First-principles data

## ZrTiTe3 (Cmc21, #36)
r2SCAN+rVV10 results
E_hull: 90 meV atom⁻¹
energy of cohesion: 4.58 eV/atom
N(E_F): 0.19 per eV per atom
unrenormalised electronic heat capacity coefficient: 2.20 mJ/(mol K²)
density ρ: 6.14 g/cm³
formation energy with SOC: -0.893 eV/atom

## TiS2 (titanium disulphide) (I41/amd, #141)
PBEsol+DMFT results
Sommerfeld parameter γ: 0.462 mJ/(mol K²)
experiment: TiS2 (P-3m1): Sommerfeld coefficient 0.81 mJ/(mol K²) (powder, low-temperature heat capacity)

## V2Al (I4/mmm)
DFT-r2SCAN results
energy of cohesion: 4.54 eV/atom
N(E_F): 0.84 per eV per atom
unrenormalised electronic heat capacity coefficient: 5.97 mJ/(mol K²)
density ρ: 5.05 g/cm³

## B2 LuAu
DFT-r2SCAN results
E_hull: 17 meV atom⁻¹
energy of cohesion: 4.79 eV/atom
N(E_F): 0.45 per eV per atom
unrenormalised electronic heat capacity coefficient: 2.12 mJ/(mol K²)
density ρ: 14.36 g/cm³
formation energy with SOC: -0.943 eV/atom

## Sc2Nb3Si4 (P21/c, #14)
DFT-r2SCAN results
E_hull: 0.0 meV atom⁻¹
energy of cohesion: 5.98 eV/atom
N(E_F): 0.42 per eV per atom
unrenormalised electronic heat capacity coefficient: 8.91 mJ/(mol K²)
density ρ: 5.28 g/cm³

## KCr2O4 (P2/m, #10)
r2SCAN+U results
E_hull: 77 meV atom⁻¹
N(E_F): 0.41 per eV per atom
unrenormalised electronic heat capacity coefficient: 6.72 mJ/(mol K²)
density ρ: 3.73 g/cm³

## SrNiAl4 (Cmcm, #63)
DFT-r2SCAN results
E_hull: 76 meV atom⁻¹
energy of cohesion: 3.83 eV/atom
N(E_F): 0.31 per eV per atom
unrenormalised electronic heat capacity coefficient: 4.44 mJ/(mol K²)
density ρ: 3.78 g/cm³

## LaAl3Ge3 (R-3, #148)
DFT-r2SCAN results
E_hull: 9 meV atom⁻¹
energy of cohesion: 4.15 eV/atom
N(E_F): 0.04 per eV per atom
unrenormalised electronic heat capacity coefficient: 0.70 mJ/(mol K²)
density ρ: 4.41 g/cm³

## C12H12N2O6 (P-1)
r2SCAN+rVV10 results
vibrational contribution to the entropy at 50 K: 45 J/(mol K)
vibrational contribution to the entropy at 100 K: 118 J/(mol K)
vibrational contribution to the entropy at 200 K: 240 J/(mol K)
vibrational contribution to the entropy at 298 K: 342 J/(mol K)
vibrational contribution to the entropy at 600 K: 618 J/(mol K)
vibrational contribution to the entropy at 1000 K: 906 J/(mol K)

## FrNbV2O8 (P-3m1, #164)
r2SCAN+U results
vibrational contribution to the entropy at 50 K: 48 J/(mol K)
vibrational contribution to the entropy at 100 K: 108 J/(mol K)
vibrational contribution to the entropy at 200 K: 214 J/(mol K)
vibrational contribution to the entropy at 298 K: 298 J/(mol K)
vibrational contribution to the entropy at 600 K: 474 J/(mol K)
vibrational contribution to the entropy at 1000 K: 618 J/(mol K)

## SrCu3Se3 (R-3, #148)
DFT-r2SCAN results
E_hull: 54 meV atom⁻¹
energy of cohesion: 3.77 eV/atom
N(E_F): 0.57 per eV per atom
unrenormalised electronic heat capacity coefficient: 9.31 mJ/(mol K²)
density ρ: 5.64 g/cm³

## Sc2TiO5 (Cmc21, #36)
a learned potential, quasi-harmonic to first order, at constant pressure, without any electrons' part, on a structure that the potential relaxed and DFT didn't results
C_p at room temperature (MLIP): 147.2 J/(mol K)

## Mg4Rh2Ag3 (P-3m1, #164), (0001)-oriented surface, t_film = 8.4 Å
PBEsol+DMFT results
Sommerfeld parameter γ: 5.463 mJ/(mol K²)

## RuCo3 (P-6m2), (11-20) surface, 7.7 Å film
PBEsol+DMFT results
Sommerfeld parameter γ: 71.32 mJ/(mol K²)

## Nb2MoRu (Fm-3m, #225)
DFT-r2SCAN results
E_hull: 0.0 meV atom⁻¹
energy of cohesion: 6.48 eV/atom
N(E_F): 0.43 per eV per atom
unrenormalised electronic heat capacity coefficient: 4.04 mJ/(mol K²)
density ρ: 9.82 g/cm³

## Ru4Co, (0001) film, about 11 Å thick ({111} on the underlying cubic axes), with Ir for the outermost Ru
PBEsol+DMFT results
Sommerfeld parameter γ: 22.480 mJ/(mol K²)